| Compound | Space group | Case | Functional | Remark | Result |
|---|---|---|---|---|---|
| 4H-CSi | - | Be–F complex (Be_Si–F_C) | DFT-r2SCAN | - | transition level above valence band (+1/-1) 1.57 eV |
| amorphous Zr2Al2O7 | - | C on O's site | DFT-HSE06 | this method missed its lab check; a learned potential made the glass | standard deviation over sites of the vertical level above valence band (charge +2 to +1) 0.22 eV; standard deviation over sites of the vertical level above valence band (charge +1 to +2) 0.43 eV; standard deviation over sites of the vertical level above valence band (charge +1 to 0) 0.62 eV; standard deviation over sites of the vertical level above valence band (charge 0 to +1) 0.40 eV; standard deviation over sites of the vertical level above valence band (charge -1 to 0) 0.29 eV; standard deviation over sites of the vertical level above valence band (charge -1 to -2) 0.53 eV |
| OSTh | P4/nmm, no. 129 | hole transport | HSE06 + SOC | - | highest power factor over relaxation time (300 K) 6.4 ×10¹⁰ W/(m K² s); highest power factor over relaxation time (600 K) 16 ×10¹⁰ W/(m K² s); highest power factor over relaxation time (900 K) 28 ×10¹⁰ W/(m K² s) |
| Cr2GaO6Sc | R3, no. 146 | - | r2SCAN+U | - | Curie temperature 23 K; mean field temperature 37 K; Curie Weiss temperature 37 K; magnon bandwidth 15 meV; spin wave stiffness 10 meV Å²; exchange stiffness 0.24 pJ/m |
| Ag2Au9Cu | C2/m, no. 12 | +1.5% (100) biaxial strain | SevenNet-0 (machine-learned potential) | - | volume 18 Å³ per atom |
| Mg6RhZn | I4/mmm | - | DFT-r2SCAN | - | shear modulus 32.6 GPa; Young's modulus 81.9 GPa; Poisson ratio 0.25; density 3.47 g/cm³; hydrostatic bulk modulus 54.6 GPa; universal anisotropy index 3.2 |
| AsCuSSi | R3m, no. 160 | temperature: 600 K | DFT-r2SCAN | - | median free path (heat carriers) 68 nm; median speed (heat carriers) 2.9 km/s; median lifetime (heat carriers) 19 ps |
| C8H9F8N4NiSb | P4/nmm | - | r2SCAN+rVV10 | - | highest mode slope 7.0 cm-1/GPa; highest mode Gruneisen parameter 0.09; least Gruneisen parameter of modes from 50 cm-1 -1.4; bulk modulus 43 GPa |
| MoNb (111) surface | Pm-3m, no. 221 | - | DFT-r2SCAN | - | surface energy 3.0 J/m² |
| MgS6Sc5 | C2/m, no. 12 | - | DFT-r2SCAN | - | states at the Fermi level per eV per atom of its element (Sc 3d) 0.77; states at the Fermi level per eV per atom of its element (S 3p) 0.048 |
| LiGa (100) (Fd-3m)/Mo3Ge (100) (Pm-3n) interface | - | - | r2SCAN+rVV10 | - | work of separation 3.08 J/m²; shortest distance across 2.46 Å; contact potential -0.300 eV |
| BaCuTe3Y | P21/m, no. 11 | - | r2SCAN+rVV10 | - | electron mass (along b) 0.25 m_e; electron mass (at 2° from a) 0.39 m_e; electron mass (at 2° from the normal to the ab plane) 7.2 m_e |
| Lu2MnO4 | Pbca | - | r2SCAN+U | - | density 9.04 g/cm³ |
| Al3Ga2RuSc3 | P-62m, no. 189 | - | DFT-r2SCAN | - | elastic constant (C11) 184 GPa; elastic constant (C12) 57.2 GPa; elastic constant (C13) 71.2 GPa; elastic constant (C33) 188 GPa; elastic constant (C44) 88.2 GPa |
| CrRuTaV | F-43m, no. 216 | - | DFT-r2SCAN | - | formation energy -0.2 eV per atom |
| BeH3O5P | Pna21, no. 33 | - | r2SCAN shifted to the HSE06 gap | - | refractive index at long wavelengths 1.55; electronic permittivity 2.41; refractive index at 589 nm 1.56; birefringence at long wavelengths 0.053; birefringence at 589 nm 0.054; Abbe number 95 |